{"compound": "tetragonal Pt2CoAl3", "space_group": "P4/mmm", "method": "PBEsol", "lowest optical phonon at the zone centre (negative if imaginary) [cm⁻¹]": 52.41}